Computed values

At the r²SCAN level, Co₂RuIr₂ (space group P-3m1) shows a states at the Fermi level of 0.83 per eV per atom. At the r²SCAN level, CoNi₆Sn (space group P-6m2) shows a states at the Fermi level of 1.08 per eV per atom. At the r²SCAN level, Ru₂TaSn (space group I4/mmm) shows a states at the Fermi level of 0.37 per eV per atom. According to r²SCAN, MnRh₅B₂ (space group Immm) has a states at the Fermi level of 0.68 per eV per atom.